r²SCAN predicts that LaTiMnGe2 (space group No. 119) has a conventional cell volume of 202.3 Å³, a number of atoms in the cell of 10 and a volume per atom of 20.23 Å³.
MS2 gives LiMgNdHg (space group No. 216) (remark: not the ground state) a conventional cell volume of 386.3 Å³ and a number of atoms in the cell of 16.